According to r²SCAN, CaMgPt2Ga (I-4m2) has an electric field gradient V_zz at Ca of 3.32 ×10²¹ V/m², an EFG asymmetry parameter η at the Ca site of 0.00, an unsigned quadrupole coupling constant (QCC) of Ca of 3.27 MHz, a maximum calcium nuclear quadrupole resonance (NQR) frequency of 0.701 MHz, an electric field gradient V_zz at Mg of 0.20 ×10²¹ V/m² and an EFG asymmetry parameter η at the Mg site of 0.00.
At the r²SCAN level, Rh2Ga (Pnma) shows a small-sphere absorption in water over the 400–700 nm range of 14 μm²/μm³ and a small-sphere absorption in water over the 700–1350 nm range of 3.2 μm²/μm³.
At the r²SCAN level, the lanthanum ruthenium silicide LaRuSi2 (No. 63) shows a total magnetic moment per atom of 0.0 μB per atom.
At the SG4 level, the ruthenium zirconium tungsten nitride RuZrWN2 (No. 160) shows an average volume per atom of 12 Å³ per atom.
According to AM05, the yttrium niobium vanadium silicide Y4NbV3Si4 (No. 121) (keeping the Sc4NbV3Si4 lattice) has a total magnetic moment per atom of 0.0 μB per atom.
According to r²SCAN, the barium palladium tin sulfide BaPd2SnS4 (No. 121) has a DOS(E_F) of 0.22 per eV per atom.
According to r²SCAN, neutral V_Si in B20 MnSi (Si-rich chemical potentials) has a formation energy E_f of 2.1 eV.
At the r²SCAN level, Ba9Sc2Si6O24 (No. 148) shows an elastic stiffness constant C11 of 166 GPa, an elastic stiffness constant C12 of 59.8 GPa, an elastic stiffness constant C13 of 44.8 GPa, an elastic stiffness constant C33 of 174 GPa, an elastic stiffness constant C44 of 46.7 GPa and an elastic stiffness constant C14 of -0.8 GPa.